Computed values

formula  symmetry  functional  remark  result
K2CuSb  Cmcm, No. 63  r²SCAN+rVV10  -  conventional cell volume 508.2 Å³; number of formula units Z 4
HfPt2Se5Te  Cm, No. 8  r²SCAN+D3(BJ)  -  unit cell volume (Z = 2) 435.4 Å³
CdTiTeO6  P-31c, No. 163  r2SCAN  -  unit cell volume 221.8 Å³; number of atoms in the cell 18
Pd3Cd  I4/mmm, No. 139  r2SCAN  -  unit cell volume 127.0 Å³; number of formula units Z 2
K3H2F  Immm, No. 71  SevenNet-l3i5 (machine-learned potential)  -  volume of the unit cell (12 atoms) 260.3 Å³; volume per atom 21.69 Å³
Au4Ga3  I4/mmm, No. 139  PBEsol  -  volume of the conventional unit cell (14 atoms) 236.3 Å³
zinc-blende tantalum monocarbide  -  HSE06  -  volume of the unit cell 110.6 Å³; number of atoms in the cell 8
Cr2W5  C2/m, No. 12  MACE-MPA-0 (machine-learned potential)  -  conventional cell volume (Z = 2) 208.5 Å³
BiAlO3  Cm, No. 8  PBEsol  -  unit cell volume 116.7 Å³; number of formula units Z 2; volume per atom 11.67 Å³
VRh2  Fmmm, No. 69  PET-MAD-S 1.6 (machine-learned potential)  -  unit cell volume (12 atoms) 163.3 Å³; volume per atom 13.61 Å³
Cs2AgAlF6  Fm-3m, No. 225  HSE06  -  unit cell volume (Z = 4) 678.0 Å³; volume per atom 16.95 Å³
BaCu3Sb2  C2/m, No. 12  r2SCAN  -  volume of the conventional unit cell 538.1 Å³; number of formula units Z 4; volume per atom 22.42 Å³
MnCoNi  P3m1, No. 156  MEAM (force field)  -  conventional cell volume 34.16 Å³; number of atoms in the cell 3; volume per atom 11.39 Å³
SrSc4Ni5  P4/mmm, No. 123  r2SCAN  -  cell volume 168.9 Å³; number of formula units Z 1
Nb5Cr  Cmmm, No. 65  PET-OMat-S (machine-learned potential)  -  unit cell volume 207.0 Å³; number of atoms in the cell 12
HfSnS4  Cmmm, No. 65  MACE-MPA-0 (machine-learned potential)  -  volume of the conventional unit cell (12 atoms) 275.8 Å³
Sn2Cd6Se5Te3  Pm, No. 6  rVV10  -  unit cell volume 432.4 Å³; number of formula units Z 1; volume per atom 27.02 Å³
ordered W0.25Mo0.75S0.25Se1.75  P3m1, No. 156  PET-OMAD-S+D3(BJ) (machine-learned potential)  -  unit-cell volume 220.7 Å³; number of atoms in the cell 12; volume per atom 18.39 Å³
AlB2-type MgB2  P6/mmm  r2SCAN  -  conventional cell volume (Z = 1) 28.65 Å³
ordered Ga0.5Al0.5As  P-3m1, No. 164  GFN1-xTB (tight binding)  doubtful: it relaxed to a cell whose proportions differ from the given one's by over 8%  unit cell volume (4 atoms) 73.16 Å³; volume per atom 18.29 Å³
Hf2Bi  I4/mmm, No. 139  rMS-RPBEl  -  unit cell volume (Z = 4) 277.9 Å³
K2Pt3Sb3  P63/mcm, No. 193  r²SCAN+rVV10  -  unit cell volume 510.4 Å³; number of formula units Z 2
Pt2Al  Fm-3m, No. 225  vdW-DF3-opt2  -  unit cell volume (Z = 4) 193.6 Å³
CrOs3  Pm-3m, No. 221  r2SCAN  -  conventional cell volume 54.76 Å³; number of atoms in the cell 4